DFT results

r²SCAN+rVV10 predicts that amorphous Si0.41C0.26H0.33 (ρ = 2.101 g/cm³) (remark: a learned potential made the glass) has an E of 100.314 GPa, an average bond length of 1.958 Å, a ΔEf of 0.099 eV atom⁻¹ and a hydrostatic stress (compression positive) of -0.535 GPa.

r²SCAN+rVV10 gives amorphous Si57C25H9O9 (ρ = 2.462 g/cm³) (remark: a learned potential made the glass) an E of 150 GPa, an average bond length of 2.023 Å, a ΔEf of -0.165 eV atom⁻¹ and a hydrostatic stress (compression positive) of -2.7 GPa.